Calculated properties

Q: What does r2SCAN meta-GGA give for Sr₄YTi₃O₁₂ in Im3̄m, No. 229?
A: The energy above hull (E_hull) is 99 meV/atom, the cohesive energy of the solid is 6.26 eV/atom, the density of states at the Fermi energy is 0.30 per eV per atom, the bare electronic specific heat coefficient γ is 14.2 mJ/(mol K²) and the mass per unit volume is 4.94 g/cm³.